First-principles data

Calculations on interstitial nitrogen in SrAl3 (P6_3/mmc) with r²SCAN (remark: in a cell of 24 atoms) yield a binding energy for single-N insertion of 1.63 eV and a ΔV_rel(N_i) of 1.1 Å³.

With r²SCAN, we obtain for interstitial nitrogen in Sc15Pd4Al5 (R3m) a binding energy for single-N insertion of 4.34 eV, a ΔV_rel(N_i) of -2.9 Å³ and a change in total cell magnetisation on addition of one nitrogen atom of -2.13 μB.